DFT results

compound, symmetry, system, theory, remark, result
Sr2SnGe3, Pnma, -, DFT (r2SCAN), -, dNN(Ge–Ge) 2.52 Å; nearest-neighbour Sn–Ge distance 2.76 Å; nearest-neighbour Sr–Ge distance 3.25 Å
hexagonal Rh6YSi4, "P-6m2, hexagonal", "Pt replacing Rh (4-fold site), 1-in-18 replacement", DFT (r2SCAN), -, cell parameter a 6.979 Å; c 3.768 Å; mean dopant–neighbour distance over the 4 closest atoms 2.492 Å; per-atom volume change ΔV/V0 0.359 %
orthorhombic Cu4CaS3, "Cmcm, orthorhombic", -, r2SCAN shifted to the HSE06 gap, -, "calculated absorption onset relative to the band gap 0.42 eV; photon energy hν at the 10 per micron onset of direct absorption 2.65 eV; α_dir(589 nm) 6.3 per μm; ideal solar cell efficiency η (thickness L = 0.5 μm, direct absorption) 21.1 %"
ferroelectric thiourea (thiocarbamide), -, -, r2SCAN+rVV10, -, "calculated smallest direct band-gap energy Eg,dir 3.67 eV"
tetragonal IrLaSbO, "P4/nmm, tetragonal", "(101)-oriented surface, 7.6-Å-thick slab", hybrid DFT (HSE06), -, calculated energy band gap 0.00 eV
Mg7Zn, P-6m2, -0.5% uniaxial strain along [1-100], HSE12s, doubtful, density of states within about 0.2 eV of the Fermi energy 0.317 states/eV per atom
BaFe2I8, C2/m, -, r2SCAN+U+rVV10, -, mean-field ordering temperature 58 K; Curie–Weiss temperature -135 K; width of the magnon spectrum 7.8 meV; spin-wave velocity vsw (maximum) 5.7 km/s
C2H5N3S3, Cc, -, OFR2, -, harmonic mean of the directional hole effective masses 3.829 m_e
rhombohedral Cr3Mn2LiO8, "R3m, rhombohedral", -, r2SCAN+U, -, effective mass of electrons 1.20 m_e
TiFe2Pd9, P4/mmm, -, DFT (r2SCAN), -, average partial charge on titanium by Bader partitioning 1.60 e; average partial charge on iron by Bader partitioning 0.84 e; average partial charge on palladium by Bader partitioning -0.36 e
"In0.8125Ga0.1875As/In0.25Al0.375Ga0.375As interface, (001) orientation, at the in-plane lattice constant of InP", -, -, HSE06 with spin–orbit coupling, -, CBO (second layer − the first layer) 0.568 eV; VBO (first layer − the second layer) 0.196 eV; calculated band gap of the first layer 0.421 eV; calculated band gap of the second layer 1.19 eV
monoclinic Hg2HF6, "C2/m, monoclinic", -, DFT (r2SCAN), -, plasma frequency 2.38 eV; Fermi-surface rms average of vF 3.59 ×10⁵ m/s; product of electrical resistivity ρ and carrier mean free path λ 36.2 ×10⁻¹⁶ Ω m²; plasma frequency along the direction where it is lowest 0.23 eV; maximum Drude plasma frequency 3.80 eV; product of bulk resistivity and mean free path (ρ0λ) along the optimal axis 15.4 ×10⁻¹⁶ Ω m²